Q: What does r2SCAN+rVV10, without spin-orbit coupling, at 300 K give for ScIn5Se3S6 in #185?
A: The electron effective mass for density of states calculations is 1.68 m_0 and the hole density-of-states effective mass is 2.61 m_0.

Task: estimate the r2SCAN meta-GGA result for GaAlO3 in R3c.
Answer: electron effective mass for density of states calculations 0.36 m_0, hole density-of-states effective mass 6.98 m_0, closest approach in energy of the next band to the lowest conduction band in the vicinity of the CBM 3.05 eV, effective electron mass mn* in the direction of lowest mass 0.35 m_0, heaviest principal electron mass 0.38 m_0 and splitting between the spin-up and spin-down conduction band minima 0.00 eV

Q: What does r2SCAN, without spin-orbit coupling, at 300 K give for Cu2InBS4 in #82?
A: The electron effective mass for density of states calculations is 0.24 m_0 and the hole density-of-states effective mass is 8.04 m_0.